Ta2CrFe (Pm-3m) by DFT-PBEsol => volume of the unit cell (16 atoms) 223.9 Å³
Sr3PbH2 (Cmcm) by r²SCAN+rVV10 => volume of the unit cell 648.5 Å³, number of formula units Z 4, volume per atom 27.02 Å³
HfLi3CuZn (R3m) by DFT-PBEsol => unit cell volume (hexagonal axes, 18 atoms) 255.2 Å³
Al4Te2SeS (P3m1) by PBE+D3(BJ) => unit cell volume 212.0 Å³, number of atoms in the cell 8
Hf4NbMoC6 (Amm2) by DFT-PBEsol => unit cell volume (24 atoms) 277.8 Å³
GaAlAs2 (P3m1) by DFT-r2SCAN => cell volume V (12 atoms) 273.8 Å³, volume per atom 22.81 Å³
ZnIn2I4 (P21) by DFT-r2SCAN => cell volume V (Z = 2) 566.9 Å³
Sn2Ge2SSe3 (R3m) by DFT-r2SCAN => volume of the unit cell (hexagonal axes) 609.3 Å³, number of atoms in the cell 24
RbSr(CO3)F (P-6m2) by DFT-PBE => volume of the unit cell 120.8 Å³, number of atoms in the cell 7
TmMg2 (Cmcm) by DFT-r2SCAN => unit cell volume 901.8 Å³, number of formula units Z 12
C12H14N2O4Zn (P-1) by r²SCAN+rVV10 => unit cell volume 617.8 Å³, number of formula units Z 2, volume per atom 9.360 Å³
TaAg3 (Pm-3m) by optB86b-vdW => unit cell volume (Z = 1) 70.17 Å³, volume per atom 17.54 Å³
Hf2ZrSnO8 (P-4m2) by DFT-PBEsol => conventional cell volume (Z = 1) 132.8 Å³
B8 BaO by rigid-ion Morse (force field) => unit-cell volume (Z = 2) 83.54 Å³, volume per atom 20.89 Å³
KIn2GaI4 (P2/m) by GAM => volume of the conventional unit cell 373.0 Å³, number of atoms in the cell 8
NbTa2W5 (Pm) by MACE-MPA-0 (machine-learned potential) => cell volume V 134.3 Å³, number of atoms in the cell 8